trigonal thorium protactinium oxide (Th₂Pa₂O₉) [P3̄m1]
functional: r²SCAN
volumetric mass density: 9.70 g/cm3
ΔE vs. competing phases: 7 meV atom⁻¹
atomisation energy per atom: 7.86 eV/atom

rhombohedral Y-Rh-Sn compound Y₃Rh₈Sn [R3m]
functional: r²SCAN
volumetric mass density: 9.65 g/cm3